- HfO2 (space group Pca21), interstitial Mg: r2SCAN with HSE06 band edges (remark: further charges may be stable) ZPL (h⁺ capture at q = +1) 4.85 eV, reorganization energy for hole capture by the q = +1 defect 1.30 eV, average phonon energy ⟨ħω⟩ for hole trapping at a defect of charge +1 56 meV, Huang–Rhys factor (lower bound) for hole capture in the +1 charge state 23.4, classical nonradiative hole-trapping barrier (defect charge +1 before capture) 2.42 eV, Eem (radiative h⁺ capture, initial charge +1) 3.55 eV
- orthorhombic BiNO4 (space group Pcca): r2SCAN+rVV10 Bi 6s PDOS per atom integrated over occupied states 1.8, normalized first moment of the occupied Bi 6s projected density of states about the VBM -7.97 eV, Bi 6p PDOS per atom integrated over occupied states 1.3, normalized first moment of the occupied Bi 6p projected density of states about the VBM -3.84 eV, N 2p PDOS per atom integrated over occupied states 1.8, normalized first moment of the occupied N 2p projected density of states about the VBM -7.79 eV
- orthorhombic CaMnO3 (space group Pnma): r2SCAN+U ρ 4.61 g/cm³, ΔE vs. competing phases 12 meV atom⁻¹
- Al4(P2S6)3 (space group C2), neutral P vacancy, site 4c at 0.15 0.18 0.83, P-rich: r2SCAN+rVV10 (remark: ends as S on P's site beside a vacancy of S) formation energy without structural relaxation 6.13 eV, ΔM_net 1 Bohr magnetons